GeSnSe2 (space group C2/m) by PBEsol -> cell volume 192.2 Å³, number of formula units Z 2, volume per atom 24.03 Å³
rhombohedral Ba₆Mo₂N₆O (space group R-3, no. 148) by PBEsol -> cell volume (hexagonal axes, Z = 3) 967.3 Å³
orthorhombic Co₄PdFe (space group Pmm2, no. 25) by LDA -> cell volume 65.88 Å³, number of formula units Z 1, volume per atom 10.98 Å³
orthorhombic CaN₆ (space group Fddd, no. 70) by PBEsol -> cell volume 725.4 Å³, number of formula units Z 8
monoclinic ordered Al₀.₅In₀.₅P₀.₅Sb₀.₅ (space group Cm, no. 8) by PET-MAD-S 1.6 (machine-learned potential) -> cell volume (16 atoms) 435.7 Å³
Ca2HfO4 (space group P21/c) by r2SCAN+rVV10 -> cell volume 193.1 Å³, number of formula units Z 2, volume per atom 13.79 Å³
trigonal BaSrMgH₆ (space group P3m1, no. 156) by PET-OMAD-S+D3(BJ) (machine-learned potential) -> cell volume (9 atoms) 108.8 Å³
cubic WCo₄Pt (space group F-43m, no. 216) by PBEsol -> cell volume 278.0 Å³, number of formula units Z 4, volume per atom 11.59 Å³